Calculated properties

hybrid DFT (HSE06) predicts that Pm on Bi's site in Bi3GaS6 (Cmc21) (site 8b at 0.19 0.4 0.07) (remark: further charges may be stable; 4f levels left out) has a trap level E$_t$ − E$_v$ (3+/2+) of 0.38 eV, a trap depth E$_c$ − E$_t$ (3+/2+) of 1.76 eV, a trap level E$_t$ − E$_v$ (2+/0) of 0.84 eV and a trap depth E$_c$ − E$_t$ (2+/0) of 1.31 eV. r2SCAN with HSE06 band edges gives Co on Zr's site in CaY2ZrO6 (R3) (remark: further charges may be stable) a trap level E$_t$ − E$_v$ (2+/+) of 0.81 eV, a trap depth E$_c$ − E$_t$ (2+/+) of 5.42 eV, a trap level E$_t$ − E$_v$ (+/0) of 1.38 eV, a trap depth E$_c$ − E$_t$ (+/0) of 4.85 eV, a trap level E$_t$ − E$_v$ (0/-) of 2.32 eV and a trap depth E$_c$ − E$_t$ (0/-) of 3.91 eV. r2SCAN with HSE06 band edges predicts that interstitial Li in Ir2S3 (Pbcn) has a trap level E$_t$ − E$_v$ (+/0) of 1.73 eV and a trap depth E$_c$ − E$_t$ (+/0) of 0.05 eV. hybrid DFT (HSE06) predicts that a Sb$_{\mathrm{Ba}}$ center in BaSbO$_2$Cl (Cmcm) (remark: further charges may be stable) has a trap level E$_t$ − E$_v$ (+/-) of 2.86 eV, a trap depth E$_c$ − E$_t$ (+/-) of 1.13 eV, a trap level E$_t$ − E$_v$ (-/3-) of 3.21 eV and a trap depth E$_c$ − E$_t$ (-/3-) of 0.77 eV. DD-RSH-CAM predicts that a Vac$_{\mathrm{Ag}}$ center in Ag$_2$Ga$_2$TeS$_3$ (C2) (remark: further charges may be stable) has a trap level E$_t$ − E$_v$ (0/-) of 0.30 eV and a trap depth E$_c$ − E$_t$ (0/-) of 2.03 eV. hybrid DFT (HSE06) gives a Vac$_{\mathrm{O}}$ center in Ca$_3$MgO$_4$ (Cmmm) (site 4h at 0.26 0 0.5) (remark: further charges may be stable) a trap level E$_t$ − E$_v$ (2+/+) of 2.50 eV, a trap depth E$_c$ − E$_t$ (2+/+) of 3.11 eV, a trap level E$_t$ − E$_v$ (+/0) of 3.79 eV and a trap depth E$_c$ − E$_t$ (+/0) of 1.82 eV. r2SCAN+rVV10 with HSE06 band edges gives a Vac$_{\mathrm{Se}}$ center in WMoSe$_4$ (P$\bar{6}$m2) (site 2g at 0 0 0.37) a trap level E$_t$ − E$_v$ (0/-) of 0.93 eV and a trap depth E$_c$ − E$_t$ (0/-) of 0.49 eV. r2SCAN with HSE06 band edges gives a H$_{\mathrm{i}}$ center in Sr$_6$Al$_7$O$_{16}$F (I$\bar{4}$2d) a trap level E$_t$ − E$_v$ (+/-) of 3.67 eV and a trap depth E$_c$ − E$_t$ (+/-) of 1.59 eV.